DFT results

Task: estimate the optB86b-vdW result for (NO2)BF4 (space group I-4).
Answer: theoretical band gap E_g 3.09 eV

Task: estimate the rSCAN result for B2PSb (space group P-4m2).
Answer: theoretical band gap E_g 0.71 eV

Q: What does HSE06 give for ordered W₀.₅Mo₀.₅Se₀.₅S₀.₅Te (space group P3m1, No. 156) (uniaxial strain ε = +0.8% along [112̄0])?
A: The theoretical band gap E_g is 0.96 eV.

Task: estimate the HSE06 result for cesium tin tribromide (space group P2₁/c, No. 14).
Answer: theoretical band gap E_g 2.84 eV

Task: estimate the r2SCAN result for BaIrZn₄ (space group Cmcm, No. 63).
Answer: theoretical band gap E_g 0.00 eV

Task: estimate the PBE result for UNi₂P₂ (space group I4/mmm, No. 139).
Answer: theoretical band gap E_g 0.00 eV

Q: What does HSE06 give for RbAgPSe₃ (space group C2/m, No. 12)?
A: The theoretical band gap E_g is 1.85 eV.

Task: estimate the HSE06 result for gold monochloride (space group I4₁/amd, No. 141).
Answer: theoretical band gap E_g 2.32 eV

Q: What does HSE06@PBE give for ordered Ge₀.₅Si₀.₅C (space group P4̄m2, No. 115) ((100)-plane biaxial strain: +1%)?
A: The theoretical band gap E_g is 2.27 eV.

Task: estimate the PBE result for a (112̄0)-oriented BaZrPI surface (space group R3m, No. 160) (t_film = 6.1 Å).
Answer: theoretical band gap E_g 0.00 eV

Task: estimate the r2SCANh result for lead zinc tungstate (space group R3, No. 146).
Answer: theoretical band gap E_g 3.56 eV

Task: estimate the DD-r2SCANH with spin-orbit coupling result for Li2PbO3 (space group C2/c).
Answer: theoretical band gap E_g 2.91 eV